r2SCAN+rVV10 gives In2WO5(O2) (Pna21) a unit cell volume (Z = 4) of 472.0 Å³ and a volume per atom of 11.80 Å³.

DFT-HSE06 gives NiZnO2 (No. 166) a volume of the unit cell (hexagonal axes) of 113.3 Å³ and a number of atoms in the cell of 12.

r2SCAN+U gives MnBr2 (No. 164) a unit cell volume of 85.56 Å³ and a number of atoms in the cell of 3.

r2SCAN+D4 predicts that As8Se3 (No. 166) has a cell volume (hexagonal axes, 33 atoms) of 753.4 Å³.

optB86b-vdW gives Hf2ScB2N2 (No. 194) a unit cell volume of 150.6 Å³ and a number of atoms in the cell of 14.

DFT-HSE06 predicts that In3O6B (No. 176) has a unit cell volume (20 atoms) of 256.2 Å³.

EAM (force field) gives TiTa3 (No. 225) a unit-cell volume of 286.3 Å³, a number of formula units Z of 4 and a volume per atom of 17.89 Å³.

DFT (LDA) predicts that Cu5MgS5Se (No. 156) has a unit-cell volume (12 atoms) of 215.0 Å³ and a volume per atom of 17.91 Å³.

DFT (LDA) gives dhcp Co (No. 194) a volume of the conventional unit cell (4 atoms) of 40.11 Å³ and a volume per atom of 10.03 Å³.

r2SCANh gives EuSr8Ba15As16 (No. 1) a unit cell volume (Z = 1) of 1644 Å³ and a volume per atom of 41.09 Å³.

r2SCAN+D3(BJ) gives Zr3HfSe12 (No. 8) a cell volume V (32 atoms) of 763.7 Å³.

r2SCAN+U gives Mn3PbO4 (No. 121) a conventional cell volume of 238.4 Å³ and a number of atoms in the cell of 16.